DFT results

r2SCAN meta-GGA gives Mg3Zr2N4 (R-3m) a unit cell volume (hexagonal axes, 27 atoms) of 380.4 Å³.
HSE06 hybrid DFT gives SnLa2TiO6 (P21/c) a unit cell volume (Z = 2) of 286.0 Å³ and a volume per atom of 14.30 Å³.
LAK predicts that Cu12Sb4S13 (I-43m) has a cell volume (58 atoms) of 1174 Å³ and a volume per atom of 20.24 Å³.
MACE-MPA-0 (machine-learned potential) predicts that ordered Sn0.5Ge1.5SiN4 (Pm) has a volume of the unit cell (14 atoms) of 176.4 Å³.
revPBE gives MgGa2S4 (C2/c) a cell volume V of 1898 Å³, a number of atoms in the cell of 84 and a volume per atom of 22.60 Å³.
r2SCAN meta-GGA gives Rh2IrGe4 (C2/m) a volume of the conventional unit cell of 242.5 Å³, a number of formula units Z of 2 and a volume per atom of 17.32 Å³.
BLYP predicts that YNi3ZnAl (P2/m) has a unit-cell volume (Z = 1) of 91.44 Å³.
BEEF-vdW predicts that 1T-MoTe2 (P-3m1) has a cell volume (3 atoms) of 81.01 Å³.
r2SCAN+rVV10 predicts that NaSc36As32Te8 (C2/m) has a volume of the conventional unit cell of 3376 Å³ and a number of formula units Z of 2.
GGA-PBEsol predicts that cubic Mg2Ge has a volume of the unit cell of 257.2 Å³ and a number of formula units Z of 4.
HSE06 hybrid DFT gives Y2Zn2In (P4/mbm) a conventional cell volume of 230.7 Å³ and a number of atoms in the cell of 10.
PET-OMAD-S (machine-learned potential) predicts that W3GaC2 (P63/mmc) has a unit cell volume (Z = 2) of 145.8 Å³.
PET-MAD-S 1.6 (machine-learned potential) gives TaPt2 (I4/mmm) a volume of the unit cell (Z = 2) of 97.21 Å³.
r2SCAN+U predicts that AgFeZr2F11 (C2/m) has a volume of the unit cell (Z = 2) of 449.4 Å³.
GGA-PBEsol gives Nb2Ru (P-3m1) a unit cell volume (Z = 2) of 96.02 Å³.
r2SCAN meta-GGA predicts that LiAuGa (P-6m2) has a cell volume V of 48.81 Å³, a number of formula units Z of 1 and a volume per atom of 16.27 Å³.